Computed values

DFT-PBE gives 2H-GaSb a unit cell volume (Z = 2) of 120.0 Å³.